ordered Mg0.2Zn0.8Se (P3m1)
functional: DFT-HSE06
minimum vertical separation between the two lowest conduction bands near the CBM (HSE06, up to 5 eV): 0.26 eV

Zn2GeO4 (Pnma)
functional: DFT-HSE06
minimum vertical separation between the two lowest conduction bands near the CBM (HSE06, up to 5 eV): 1.86 eV